DFT results

| formula | symmetry | system | functional | d_max from C to its first coordination shell [Å] | ΔV/V [%] |
|---|---|---|---|---|---|
| C10H8Br2Cl2N2Pt | P-1 | P = 4 GPa | r2SCAN+D3(BJ) | 1.382 | -14.96 |